DFT results

ordered Si0.5Ge0.25Sn0.25 (#115) | LDA | unit-cell volume (4 atoms): 94.17 Å³
Ga6P5SCl (#31) | r2SCAN+D4 | cell volume: 548.9 Å³ | number of atoms in the cell: 26
UAgTlSe3 (#63) | r2SCAN+rVV10 | unit cell volume (24 atoms): 642.0 Å³ | volume per atom: 26.75 Å³
ordered NbS1.75Se0.25 (#8) | HSE06+D3(BJ) | cell volume V (24 atoms): 447.1 Å³